Computed values

When the AlN(11-20)/Ni(110) interface is calculated with r2SCAN+rVV10 (remark: this method missed its lab check), the film material's bulk static relative permittivity normal to the interface is 7.74 and the clamped-ion bulk permittivity of the film material in the film thickness direction is 4.19.

When the YAlO3(100)/RuAl(110) interface is calculated with r2SCAN+rVV10 (remark: this method missed its lab check), the film material's bulk static relative permittivity normal to the interface is 16.0 and the clamped-ion bulk permittivity of the film material in the film thickness direction is 3.89.

When P21/c ZrO2(110) on P63/mmc Ti(10-10), which rearranged is calculated with r2SCAN+rVV10 (remark: this method missed its lab check), the film material's bulk static relative permittivity normal to the interface is 21.6 and the clamped-ion bulk permittivity of the film material in the film thickness direction is 5.01.

When the tetragonal ZrO2(101)/single-layer HfS2 interface is calculated with r2SCAN+rVV10 (remark: this method missed its lab check), the film material's bulk static relative permittivity normal to the interface is 49.9 and the clamped-ion bulk permittivity of the film material in the film thickness direction is 5.11.